Computed values

Task: estimate the r²SCAN result for monoclinic B₃Li₆O₉Y (space group P2₁/c).
Answer: total magnetic moment 0.00 μB/formula unit

Task: estimate the r²SCAN result for cubic Be₃Se₄Zn (space group P4̄3m).
Answer: magnetic moment 0.00 μB per formula unit

Q: What does HSEsol give for RbPbF3 (space group I4/mcm)?
A: The net moment is 0.00 μB/formula unit.

Task: estimate the r²SCAN result for orthorhombic C₆CrSi₄Zr (space group Pmm2) (remark: another spin order may be lower).
Answer: total magnetic moment 1.91 μB per formula unit

Task: estimate the r²SCAN result for CuZn2GaTe4 (space group I-42m).
Answer: net magnetic moment 0.00 μB per formula unit

Q: What does r²SCAN give for tetragonal Ru₂ScSi₂ (space group I4/mmm)?
A: The total magnetic moment is 0.00 μB per formula unit.

Task: estimate the r²SCAN+rVV10 result for orthorhombic Sb₂SeY₃ (space group Immm).
Answer: magnetic moment 0.00 μB per formula unit

Q: What does v2-sregTM give for orthorhombic BaO₄SrV (space group Cmcm) (remark: other calculations of this phase find no net moment)?
A: The magnetic moment is 0.97 μB per formula unit.

Task: estimate the r²SCAN0 result for monoclinic F₇HfPr (space group P2₁) (remark: 4f moments left out).
Answer: total magnetic moment per formula unit 0.00 μB

Task: estimate the r²SCAN result for Sc4AuInC2 (space group P-6m2).
Answer: net magnetic moment 0.63 μB per formula unit

Q: What does BEEF-vdW give for tetragonal Al₂Co₂NiPt (space group P4mm) (remark: another spin order may be lower)?
A: The magnetic moment is 1.43 μB/formula unit.

Q: What does r²SCAN give for PrThCo4 (space group R3m) (remark: 4f moments left out)?
A: The magnetic moment is 0.00 μB/formula unit.